Q: What does DFT (r2SCAN) give for recoil-free γ-ray resonance absorption by ruthenium-99 in Y2RuGa2 in C2/m?
A: The δ_IS (Ru, rel. to Ru metal) is -0.30 mm/s, the eQV_zz(Ru) is -0.35 mm/s, the V_zz(Ru) is -4.50 ×10²¹ V/m² and the η of the EFG at Ru is 0.91.

Task: estimate the DD-RSH-CAM result for a vacant S site in BaLaAuSeS2 in Cmcm (remark: further charges may be stable).
Answer: charge-state transition level (2+/0) referenced to the VBM 1.11 eV and charge-state transition level (2+/0) under the CBM 1.61 eV

Q: What does hybrid DFT (HSE06) give for Cd2HgZnSe4 in Cm (-0.8% biaxial strain in the (001) plane)?
A: The calculated VBM–CBM gap is 1.10 eV.

Q: What does DFT (r2SCAN) give for KCuTiSeS2 in P2_1/m?
A: The D(E_F) is 0.078 per eV per atom.

Task: estimate the hybrid DFT (HSE06) result for Ti3Sn in Pm-3m (+0.8% biaxial strain in the (001) plane).
Answer: calculated VBM–CBM gap 0.00 eV

Q: What does r2SCAN with independent particles and r2SCANh's gap give for ordered MgSnAs0.5P1.5 in C2 (gap: own, wavelength: 1550, thickness: 500)?
A: The polarization anisotropy of the absorption onset is 0.11 eV, the α at λ = 1550 nm is 0.00 per μm, the theoretical maximum solar cell efficiency for a film 500 nm thick is 18.7 % and the independent-particle electronic dielectric constant is 8.13.

Q: What does r2SCAN+rVV10 give for RbAuBr3 in C2/m?
A: The electron effective mass along the c axis is 0.085 m_e and the electron effective mass along b is 0.25 m_e.

Q: What does DFT (r2SCAN) give for AgAlCl3I in P1?
A: The V/N is 31.9 Å^3/atom.

Task: estimate the DFT (r2SCAN) result for CoSbP in Pbca.
Answer: V_zz(Co) -4.38 ×10²¹ V/m², η of the EFG at Co 0.21, Co quadrupolar coupling magnitude 44.5 MHz, maximum cobalt nuclear quadrupole resonance (NQR) frequency 9.49 MHz, V_zz(Sb) 9.81 ×10²¹ V/m² and η of the EFG at Sb 0.50

Q: What does r2SCAN+rVV10 shifted to the HSE06 gap give for Pb2In3PaTe6 in C2/m?
A: The calculated absorption onset energy minus bandgap is 0.49 eV, the direct absorption onset at α = 10 μm⁻¹ is 1.65 eV, the direct-transition absorption coefficient α(589 nm) is 24 per μm and the photovoltaic efficiency limit of a 0.5 μm film from direct optical transitions is 19.4 %.

Task: estimate the PBEsol+D3(BJ) result for NOClF4 in I4cm (at 4.5 GPa).
Answer: lowest optical phonon frequency at Γ (imaginary shown as negative) 70.86 cm⁻¹

Q: What does DFT (r2SCAN) give for BaLaMg6 in Amm2?
A: The unscreened plasma energy of the conduction electrons is 2.54 eV, the minimum principal-axis bare plasma energy ħω_p,min is 2.18 eV, the first (lowest) plasmon energy is 9.84 eV, the plasmonic figure of merit −ε′/ε″ at 633 nm is 0.79, the solar energy absorption of an opaque layer is 35 % and the daylight transmission at 10 nm thickness is 36 %.

Task: estimate the DFT (r2SCAN) result for Ca(SCN)2 in C2/c (at 300 K).
Answer: median group velocity of heat-carrying phonons 2.7 km/s and τ_median of heat-conducting phonons 3.0 ps

Task: estimate the r2SCAN+U result for Bi5V2O12 in C2.
Answer: V/N 14.2 Å^3/atom

Task: estimate the DFT (r2SCAN) result for Ge4CuSSe4 in R3m (remark: doubtful: it relaxed to a cell whose proportions differ from the given one's by over 8%; without LO-TO splitting).
Answer: ω_max(Γ) 340 cm⁻¹

Task: estimate the DFT (r2SCAN) result for BaCu2HfS4 in I222 (-2.4% uniaxial strain along [100]).
Answer: calculated direct gap E_g,dir 1.893 eV

Q: What does r2SCAN+rVV10 with HSE06 band edges give for LiPb(01-12)/AgCd2GaS4(100) (remark: this method failed a lab check: a barrier's change between two metals on one substrate)?
A: The n-type Schottky barrier height is 0.21 eV and the p-type Schottky barrier height is 2.01 eV.

Task: estimate the PET-OMat-S+D3(BJ) (machine-learned potential) result for AuCd2AlS4 in I-42m.
Answer: V/N 22.7 Å^3/atom

Task: estimate the DFT (r2SCAN) result for K4Ni(N3)6·2H2O in P-1.
Answer: elastic constant C45 -0.9 GPa, elastic constant C46 2.6 GPa and elastic constant C56 0.5 GPa

Task: estimate the DFT (PBEsol) result for NiSiO3 in R3c.
Answer: reciprocal of the direction-averaged inverse hole effective mass 2.838 m_e, Hill shear modulus 146.1 GPa, Hill-averaged Young's modulus 367.6 GPa, C11 476.2 GPa, C12 173.8 GPa and C13 143.6 GPa

Task: estimate the DFT (r2SCAN) result for TiTa6Nb5 in Immm.
Answer: V_zz(Ti) -0.68 ×10²¹ V/m², η of the EFG at Ti 0.53, Ti quadrupolar coupling magnitude 4.04 MHz and maximum titanium nuclear quadrupole resonance (NQR) frequency 0.841 MHz

Task: estimate the hybrid DFT (HSE06) result for Nb2MoSe4Te2 in P-6m2 (remark: doubtful: it includes the strain energy of another functional's geometry).
Answer: E_form -0.76 eV atom⁻¹

Q: What does DFT (r2SCAN) give for SrAgZnGe2 in I-4m2?
A: The B_0 is 66 GPa.

Q: What does hybrid DFT (HSE06) give for Cr on Zn's site in ZnCN2 in I-42d?
A: The zero-phonon line (ZPL) for electron capture at q = +1 is 3.09 eV, the Franck–Condon shift for electron capture at charge +1 is 0.86 eV, the avg. phonon energy (e⁻ capture at q = +1) is 104 meV, the lower-bound Huang-Rhys factor for capture of an electron by the defect with charge +1 is 8.3 and the vertical emission energy for radiative electron capture by the +1 state is 2.22 eV.

Q: What does DFT (r2SCAN) give for Ti5Re24 in I-43m?
A: The elastic constant C11 is 490 GPa, the elastic constant C12 is 250 GPa and the elastic constant C44 is 87.8 GPa.

Q: What does DFT (r2SCAN) give for TbB3O6 in Pbcn?
A: The first moment of the normalized terbium partial phonon density of states is 132 cm⁻¹, the first moment of the normalized boron partial phonon density of states is 888 cm⁻¹ and the first moment of the normalized oxygen partial phonon density of states is 550 cm⁻¹.

Q: What does r2SCAN+rVV10 give for AlTe in P63/mmc?
A: The avg. on-site spring constant k of Al is 129 N/m and the avg. on-site spring constant k of Te is 111 N/m.

Task: estimate the DFT (r2SCAN) result for BaLaMgTaO6 in C2/m.
Answer: V/N 13.1 Å^3/atom

Q: What does r2SCAN+U give for Ti3V2O9 in C2/c (at 300 K)?
A: The lattice contribution to the thermal conductivity is 6.5 W m-1 K-1, the κ_lat without phonon-isotope scattering is 6.5 W m-1 K-1, the lattice thermal conductivity at a grain size of 100 nm is 4.6 W m-1 K-1, the lattice thermal diffusivity is 2.2 mm²/s, the constant-volume heat capacity is 2.98 MJ/(m³ K) and the heat-capacity-weighted mean anharmonic linewidth relative to frequency (%) is 2.4.

Q: What does perturbation theory (r2SCAN) give for AgAuSiSe3 in Cc?
A: The high-frequency dielectric constant used as input to AMSET is 7.8.

Task: estimate the DFT (r2SCAN) result for LaScPd in P4/nmm.
Answer: unscreened plasma energy of the conduction electrons 4.05 eV, minimum principal-axis bare plasma energy ħω_p,min 3.47 eV, first (lowest) plasmon energy 11.78 eV, plasmonic figure of merit −ε′/ε″ at 633 nm 0.22, solar energy absorption of an opaque layer 43 % and daylight transmission at 10 nm thickness 30 %

Task: estimate the r2SCAN+rVV10 result for R-3 YI3(0001) on Fm-3m CaF2(111).
Answer: separation work 0.184 J/m^2, smallest cross-interface atomic separation 3.25 angstrom and interface dipole potential step ΔV -0.171 eV